## MgK2ZnH5F [I4mm]
PET-MAD-S 1.6 (machine-learned potential) results
unit cell volume (20 atoms): 244.0 Å³

## RbNaCO3 [P6_3/mmc]
r2SCAN results
unit cell volume: 166.7 Å³
number of formula units Z: 2

## uranium copper germanide (UCu2Ge2) [I4/mmm]
CHGNet 0.3.0 (machine-learned potential) results
unit cell volume: 168.9 Å³
number of formula units Z: 2

## MgCdHg3S5 [R3m]
r2SCAN results
unit cell volume (hexagonal axes, 30 atoms): 756.3 Å³

## BaCd2Zn2Se4S [P-4m2]
r2SCAN+rVV10 results
unit cell volume (10 atoms): 255.5 Å³

## Zr-Ti-Pd compound Zr5TiPd4 [P4/mmm]
r2SCAN results
unit cell volume: 188.7 Å³
number of atoms in the cell: 10

## W2SeS2Te [Cm]
r2SCAN+rVV10 results
unit cell volume: 497.4 Å³
number of formula units Z: 4
volume per atom: 20.73 Å³

## Cs-Ca-Au-Bi compound CsCaAu3Bi2 [P-3m1]
r2SCAN+rVV10 results
unit cell volume (Z = 1): 257.9 Å³
volume per atom: 36.84 Å³